Computed values

- Ac2MgSnO6 (P21/c, No. 14), 119Sn Mössbauer spectroscopy: r²SCAN Sn IS vs. CaSnO3 or SnO2 0.12 mm/s, quadrupole splitting ΔE_Q of Sn -0.08 mm/s, electric field gradient (EFG) V_zz at tin nuclei 0.86 ×10²¹ V/m², η of the EFG at Sn 0.95
- HfCoSn (P-62m, No. 189), 119Sn Mössbauer spectroscopy: r²SCAN Sn IS vs. CaSnO3 or SnO2 1.47 mm/s, quadrupole splitting ΔE_Q of Sn 0.37 mm/s, electric field gradient (EFG) V_zz at tin nuclei -4.35 ×10²¹ V/m², η of the EFG at Sn 0.49
- La3IrSn3Ge2 (P-62m, No. 189), 119Sn Mössbauer spectroscopy: r²SCAN Sn IS vs. CaSnO3 or SnO2 2.05 mm/s, quadrupole splitting ΔE_Q of Sn 1.04 mm/s, electric field gradient (EFG) V_zz at tin nuclei -12.5 ×10²¹ V/m², η of the EFG at Sn 0.25
- SnSb4Te7 (P-3m1), 119Sn Mössbauer spectrum: r2SCAN+rVV10 Sn IS vs. CaSnO3 or SnO2 3.43 mm/s, quadrupole splitting ΔE_Q of Sn -0.03 mm/s, electric field gradient (EFG) V_zz at tin nuclei 0.35 ×10²¹ V/m², η of the EFG at Sn 0.00
- Sc2Rh3Sn (P-3m1, No. 164), 119Sn Mössbauer spectroscopy: r²SCAN Sn IS vs. CaSnO3 or SnO2 1.33 mm/s, quadrupole splitting ΔE_Q of Sn 0.05 mm/s, electric field gradient (EFG) V_zz at tin nuclei -0.63 ×10²¹ V/m², η of the EFG at Sn 0.00
- Y3SnSe2 (Immm, No. 71), 119Sn Mössbauer spectroscopy: r2SCAN+rVV10 Sn IS vs. CaSnO3 or SnO2 1.87 mm/s, quadrupole splitting ΔE_Q of Sn -0.15 mm/s, electric field gradient (EFG) V_zz at tin nuclei 1.79 ×10²¹ V/m², η of the EFG at Sn 0.36
- Pb3SnSe4 (P4/mmm, No. 123), 119Sn Mössbauer spectroscopy: r2SCAN+rVV10 Sn IS vs. CaSnO3 or SnO2 3.74 mm/s, η of the EFG at Sn 0.00
- LaTiSn (P4/nmm, No. 129), 119Sn Mössbauer spectroscopy: r²SCAN Sn IS vs. CaSnO3 or SnO2 1.77 mm/s, η of the EFG at Sn 0.00
- BaMgSn (P63/mmc), 119Sn Mössbauer spectrum: r²SCAN Sn IS vs. CaSnO3 or SnO2 1.82 mm/s, quadrupole splitting ΔE_Q of Sn -0.02 mm/s, electric field gradient (EFG) V_zz at tin nuclei 0.22 ×10²¹ V/m², η of the EFG at Sn 0.00
- Pd6AlSn2 (P-62m, No. 189), 119Sn Mössbauer spectroscopy: r²SCAN Sn IS vs. CaSnO3 or SnO2 1.62 mm/s, quadrupole splitting ΔE_Q of Sn -1.05 mm/s, electric field gradient (EFG) V_zz at tin nuclei 12.7 ×10²¹ V/m², η of the EFG at Sn 0.00
- Rb3SnBiSb2 (Cm, No. 8), 119Sn Mössbauer spectroscopy: r2SCAN+rVV10 Sn IS vs. CaSnO3 or SnO2 2.41 mm/s, quadrupole splitting ΔE_Q of Sn 1.24 mm/s, electric field gradient (EFG) V_zz at tin nuclei -14.7 ×10²¹ V/m², η of the EFG at Sn 0.35
- Sr5SnSi2 (I4/mcm, No. 140), 119Sn Mössbauer spectroscopy: r²SCAN Sn IS vs. CaSnO3 or SnO2 1.84 mm/s, quadrupole splitting ΔE_Q of Sn 0.07 mm/s, electric field gradient (EFG) V_zz at tin nuclei -0.85 ×10²¹ V/m², η of the EFG at Sn 0.00
- KCu2SnF8 (P-1), 119Sn Mössbauer spectrum: r²SCAN Sn IS vs. CaSnO3 or SnO2 -0.18 mm/s, quadrupole splitting ΔE_Q of Sn 0.34 mm/s, electric field gradient (EFG) V_zz at tin nuclei -3.62 ×10²¹ V/m², η of the EFG at Sn 0.92
- Pd2SnGe (P21/c), 119Sn Mössbauer spectrum: r²SCAN Sn IS vs. CaSnO3 or SnO2 1.99 mm/s, quadrupole splitting ΔE_Q of Sn -0.68 mm/s, electric field gradient (EFG) V_zz at tin nuclei 7.50 ×10²¹ V/m², η of the EFG at Sn 0.78
- In8SnBi6 (R-3, No. 148), 119Sn Mössbauer spectroscopy: r2SCAN+rVV10 Sn IS vs. CaSnO3 or SnO2 2.82 mm/s, quadrupole splitting ΔE_Q of Sn -0.33 mm/s, electric field gradient (EFG) V_zz at tin nuclei 3.94 ×10²¹ V/m², η of the EFG at Sn 0.00
- L21 Fe2VSn, 119Sn Mössbauer spectroscopy: r²SCAN Sn IS vs. CaSnO3 or SnO2 1.20 mm/s, quadrupole splitting ΔE_Q of Sn 0.02 mm/s, electric field gradient (EFG) V_zz at tin nuclei -0.21 ×10²¹ V/m², η of the EFG at Sn 0.00
- NdAuSn (P63mc, No. 186), 119Sn Mössbauer spectroscopy: r²SCAN Sn IS vs. CaSnO3 or SnO2 1.80 mm/s, quadrupole splitting ΔE_Q of Sn -0.66 mm/s, electric field gradient (EFG) V_zz at tin nuclei 7.96 ×10²¹ V/m², η of the EFG at Sn 0.00
- InGa4Sn (P6/mmm, No. 191), 119Sn Mössbauer spectroscopy: r²SCAN Sn IS vs. CaSnO3 or SnO2 3.06 mm/s, quadrupole splitting ΔE_Q of Sn -0.19 mm/s, electric field gradient (EFG) V_zz at tin nuclei 2.27 ×10²¹ V/m², η of the EFG at Sn 0.00
- Pt2InSn (Pmmn), 119Sn Mössbauer spectrum: r²SCAN Sn IS vs. CaSnO3 or SnO2 1.76 mm/s, quadrupole splitting ΔE_Q of Sn -0.57 mm/s, electric field gradient (EFG) V_zz at tin nuclei 6.88 ×10²¹ V/m², η of the EFG at Sn 0.18
- Ni2SnTe (P-6m2, No. 187), 119Sn Mössbauer spectroscopy: r²SCAN Sn IS vs. CaSnO3 or SnO2 1.94 mm/s, quadrupole splitting ΔE_Q of Sn -0.98 mm/s, electric field gradient (EFG) V_zz at tin nuclei 11.8 ×10²¹ V/m², η of the EFG at Sn 0.00
- NaSnSb (P63mc, No. 186), 119Sn Mössbauer spectroscopy: r2SCAN+rVV10 Sn IS vs. CaSnO3 or SnO2 2.40 mm/s, quadrupole splitting ΔE_Q of Sn 1.05 mm/s, electric field gradient (EFG) V_zz at tin nuclei -12.7 ×10²¹ V/m², η of the EFG at Sn 0.00
- SrPbSn2Cl8 (P-1, No. 2), 119Sn Mössbauer spectroscopy: r2SCAN+rVV10 Sn IS vs. CaSnO3 or SnO2 4.02 mm/s, quadrupole splitting ΔE_Q of Sn 0.73 mm/s, electric field gradient (EFG) V_zz at tin nuclei -8.58 ×10²¹ V/m², η of the EFG at Sn 0.34